Calculations on ZnGa5 in Cmmm with r2SCAN yield a formation energy of 0.13 eV per atom. Calculations on K2CaPu3O12 in P-1 with r²SCAN+U yield a nearest neighbours (Pu–O) of 1.76 Å, a nearest neighbours (Ca–O) of 2.50 Å and a nearest neighbours (K–O) of 2.59 Å. Calculations on La2NiScO6 in P21/c, no. 14 with r²SCAN+U yield a volume of 12.4 Å³ per atom. Calculations on MnPtH6 in R-3, no. 148 with HSE06 yield a computed band gap of 2.68 eV. With HSE06 with r²SCAN's spin-orbit shift, we obtain for the MoS2/In2Se3-tet vdW heterojunction a computed lower sheet's gap of 1.504 eV and a computed upper sheet's gap of 2.074 eV. Calculations on Be5Si2N6 in Pmm2, no. 25 (temperature: 300) with Boltzmann equation in the hybrid HSE06 yield a mean lattice thermal conductivity in HSE06 at 300 K of 94.8 W/(m K), a lattice thermal conductivity in its worst direction at 300 K by the Boltzmann equation in HSE06 of 68.79 W/(m K), a ratio of the best direction's lattice thermal conductivity to the worst's at 300 K by the Boltzmann equation in HSE06 of 1.90, a mean width of the phonons, as a share of their frequency, at 300 K by the Boltzmann equation in HSE06 of 0.41 % and a share of the lattice thermal conductivity that is tunnelling between modes at 300 K by the Boltzmann equation in HSE06 of 0.39 %. Calculations on Sr2LaYSe4 in P2/m, no. 10 with r²SCAN+rVV10 yield an interband ε2 (0.5 eV) of 1.6, an interband ε2 (0.75 eV) of 6.9, an interband ε2 (1 eV) of 3.8, an interband ε2 (1.25 eV) of 1.6, an interband ε2 (1.5 eV) of 1.3 and an interband ε2 (2 eV) of 1.8. With r²SCAN with spin–orbit coupling, we obtain for Rb2Hg2PdBr8 in C2/m, no. 12 (remark: The undoped crystal's own electrons and holes change the coefficient by 10 μV/K or more up to 10¹⁸ per cm³ at 900 K, and the second set's often at heavier doping and lower temperature too. Those values hang on the gap, and on giving electrons and holes the same relaxation time. r2SCAN usually makes a gap too narrow; The holes are so heavy that they may hop rather than move in bands, which the calculation assumes) a undoped Seebeck coefficient (900 K) of -862 μV/K. Calculations on Sc3NiAl3Si2 in P-62m, no. 189 with rSCAN (remark: doubtful: it includes the strain energy of another functional's geometry) yield a formation energy of -0.80 eV per atom. With r2SCAN, we obtain for Hf4GaN2 in P63/mmc, no. 194 a volume of 15.4 Å³ per atom. Calculations on Li7NpSe6 in R3, no. 146 with r2SCAN yield an energy above hull of 70 meV/atom, a cohesive energy of 3.55 eV/atom, a density of 4.21 g/cm³ and a formation energy with spin-orbit coupling of -1.370 eV/atom. Calculations on the (110) surface plane of Bi2Si2O7 in C2/m, no. 12 (film thickness 16.7 Å) with HSE06 yield a mean distance to the nearest neighbour of 1.735 Å, a distance between the film's outermost nuclei of 15.12 Å and a shortest distance between two atoms of 1.587 Å. Calculations on the (100) surface plane of zircon-type TmVO4 (film thickness 3.5 Å) with HSE06 yield a largest spin moment on one atom of 1.965 μB. With HSE06, we obtain for Sr on Hf's site in HfZrO4 in Pc (an ordered alloy) (remark: the host may rearrange around Sr_Hf(+1)) a transition level above valence band (+1/0) of 0.70 eV and a transition level below conduction band (+1/0) of 4.89 eV. With r2SCAN, we obtain for Fe3Co5 in I4mm, no. 107 a reflectance (450 nm) of 51 %, a reflectance (550 nm) of 53 %, a reflectance (633 nm) of 56 % and a reflectance (650 nm) of 56 %. With HSE06, we obtain for a Hf_Au center in β-Ti3Au in Pm-3n, no. 223 (1-in-8 replacement) a density of states within about 0.4 eV of the Fermi level of 0.733 states/eV per atom. With PBEsol, we obtain for Ba3P2O2Se6 in P-3m1, no. 164 an elastic constant C33 of 91.32 GPa, an elastic constant C44 of 15.48 GPa, a Poisson's ratio (Hill average) of 0.333, a longitudinal speed of sound in a polycrystal of 3.184 km/s, a transverse speed of sound in a polycrystal of 1.591 km/s and an elastic Debye temperature of 177.8 K. Calculations on C30H24CoN8O10 in P-1, no. 2 with r²SCAN+rVV10 yield an elastic constant (C24) of 24.5 GPa, an elastic constant (C25) of -16.0 GPa, an elastic constant (C26) of -10.3 GPa, an elastic constant (C34) of 13.8 GPa, an elastic constant (C35) of -18.8 GPa and an elastic constant (C36) of -16.3 GPa. Calculations on GaBAs2 in P3m1, no. 156 with TM (remark: doubtful: the gap is so narrow that the bands may be crossed or inverted) yield a computed band gap of 0.02 eV. With r2SCAN, we obtain for Au2SbTe in R-3m, no. 166 a resistivity times mean free path along worst axis of 9.08 ×10⁻¹⁶ Ω m². Calculations on La2Ni3IrSi4 in P4mm, no. 99 with r2SCAN yield a formation energy of -0.83 eV per atom. Calculations on PdPtNi2GeSi in P4mm, no. 99 ([110] axis strained uniaxially by -0.8%) with MACE-MPA-0 (machine-learned potential) yield an energy relative to the unstrained cell of 0.503 meV/atom and a uniaxial stress, positive in tension of -1.526 GPa. With r2SCAN, we obtain for LaCu2Au4 in Pnma, no. 62 a density of 13.64 g/cm³, an energy above competing phases of 18 meV/atom, a cohesive energy of 4.09 eV/atom and a states at Fermi level of 0.41 per eV per atom. Calculations on Ruddlesden-Popper La2CoO4 in I4/mmm, no. 139 with r²SCAN+U yield a percent change of axes for 1 percent of volume (a) of 0.36 and a percent change of axes for 1 percent of volume (c) of 0.28. With r2SCAN, we obtain for Ba3Ir2Ga3 in Cmcm, no. 63 a width of hyperbolic range of 0.00 eV and a mean interband ε2 from 800 to 2500 nm of 32. With r²SCAN+rVV10 with HSE06 band edges, we obtain for a Fm-3m Pt (110)/Fd-3m MgSc2S4 (110) Schottky contact (remark: this method failed a lab check: a barrier's change between two metals on one substrate) an electron barrier of 0.706 eV and a hole barrier of 1.90 eV. Calculations on tetragonal GdC2 with revPBE (remark: in its own antiferromagnetic order) yield a magnetic moment of 0.00 μB per atom. Calculations on Cs2LiCaI5 in Cmc21 with r²SCAN+rVV10 yield an electrons per atom (filled shells, Cs 5p) of 6.0, a band centre from the valence band top (filled shells, Cs 5p) of -7.04 eV, an electrons per atom (filled shells, I 5p) of 5.7 and a band centre from the valence band top (filled shells, I 5p) of -1.03 eV. With r²SCAN+U, we obtain for Co3Fe(PO4)4 in Pm, no. 6 a formation energy of -1.97 eV per atom. With r2SCAN, we obtain for LiCa2Pd3 in R-3m, no. 166 (spin-orbit: if heavy) a phonon-limited resistivity at 300 K along the best direction in r2SCAN, with any correction for spin-orbit coupling of 9.99 μΩ cm, a ratio of the highest to the lowest resistivity by direction in r2SCAN, with any correction for spin-orbit coupling of 1.44, a phonon-limited resistivity at 77 K by Ziman's formula in r2SCAN, with any correction for spin-orbit coupling of 1.97 μΩ cm, a rise of the phonon-limited resistivity with temperature at 300 K in r2SCAN, with any correction for spin-orbit coupling of 0.359 % per K, a Drude lifetime of the electrons at 300 K of 22.6 fs and a plasma energy in r2SCAN of 4.42 eV. With r2SCAN, we obtain for CO2-I a shear modulus of 4 GPa and a Young's modulus of 11 GPa. Measurements on it find a Young's modulus of 13.12 GPa (solid, 80 K). With AM05, we obtain for BaLaZn2In2 in P-3m1 a computed band gap of 0.00 eV.